Simulation summary

When scandium sesquiselenide in No. 12 is calculated with DFT (r2SCAN), the bulk modulus is 52 GPa.